Q: What does HSE06+SOC give for p-type carriers in ZnHgSeS [R3m, no. 160]?
A: The absolute Seebeck coefficient S(T = 600 K) at doping level N = 1e+18 cm⁻³ is 621 uV/K, the absolute Seebeck coefficient S(T = 600 K) at doping level N = 1e+19 cm⁻³ is 424 uV/K, the absolute Seebeck coefficient S(T = 600 K) at doping level N = 1e+20 cm⁻³ is 238 uV/K and the absolute Seebeck coefficient S(T = 600 K) at doping level N = 1e+21 cm⁻³ is 100 uV/K.

Task: estimate the r2SCAN with HSE06 band edges result for the O vacancy in indium titanate (In$_{2}$TiO$_{5}$) [Pnma, no. 62] (site 4c at 0.37 0.25 0.15, in the growth that favours it most).
Answer: defect formation energy ΔH$_{D}$,q (q = +2, E$_{F}$ = E$_{V}$) -5.13 eV

Task: estimate the r2SCAN meta-GGA result for SrPb2NpO6 [R3].
Answer: effective mass of electrons 15.00 m_0

Task: estimate the r2SCAN meta-GGA result for Ta$_{4}$Mg$_{5}$ [I4/mmm, no. 139].
Answer: mass density 7.909 g cm⁻³, ⟨d$_{NN}$⟩ 2.835 angstrom, lattice parameter a 10.11 angstrom, unit-cell edge length c 3.472 angstrom and mean bond length at the Ta site for 12-fold coordination 3.034 angstrom